Task: estimate the r²SCAN result for LaZn2Al2 (I4/mmm).
Answer: unit cell volume (Z = 2) 196.8 Å³ and volume per atom 19.68 Å³

Task: estimate the GFN1-xTB (tight binding) result for C (R-3m).
Answer: cell volume V (hexagonal axes) 103.3 Å³ and number of atoms in the cell 12

Task: estimate the PBEsol result for Ba2BO3Cl (P-3m1).
Answer: cell volume V 271.9 Å³ and number of formula units Z 2

Task: estimate the r2SCAN+U result for BaNi2ThO6 (Fm-3m).
Answer: volume of the conventional unit cell (Z = 4) 459.2 Å³